First-principles data

When Pb2SiO6 (Ibam) is calculated with r²SCAN, the unit-cell volume is 601.9 Å³ and the number of atoms in the cell is 36.